orthorhombic Cd$_3$S$_2$Se [Immm, orthorhombic], $\mathrm{V_{Cd}}^{0}$ defect (site 2 of 2), 30-atom cell, from the pure elements by r²SCAN -> ΔE$_f$ 2.96 eV
cubic InNiSb [F$\bar{4}$3m, cubic], $\mathrm{V_{Sb}}^{0}$ defect, 24-atom cell, from the pure elements by r²SCAN+rVV10 (remark: doubtful) -> ΔE$_f$ 1.58 eV
orthorhombic Ba$_4$La$_2$Cu$_6$O$_{13}$ [Fmmm, orthorhombic], $\mathrm{V_{Cu}}^{0}$ defect, site 16m at 0 0.25 0.32, Cu-rich by r²SCAN -> ΔE$_f$ 1.81 eV
orthorhombic Ca$_6$RhPt [Amm2, orthorhombic], $\mathrm{V_{Ca}}^{0}$ defect (site 2 of 4), 24-atom cell, from the pure elements by PET-OMAD-S (machine-learned potential) -> ΔE$_f$ 1.68 eV